Calculations on ZrTeSe4 (P2/m) (at 300 K) with r²SCAN+rVV10 yield a frequency below which heat is carried in 100 nm grains (50%) of 44 cm-1 and a frequency below which heat is carried in 100 nm grains (90%) of 122 cm-1.
Calculations on PdPtF6 (R-3, rhombohedral) (at 600 K) with DFT (r2SCAN) yield a frequency below which heat is carried in 100 nm grains (50%) of 59 cm-1 and a frequency below which heat is carried in 100 nm grains (90%) of 108 cm-1.